formula  space group  theory  result
NaSbP2Se6  P21  r2SCAN  electronic dielectric constant 7.73
Cu2WO4  Fmm2  r2SCAN  net spin moment 0.00 Bohr magnetons per atom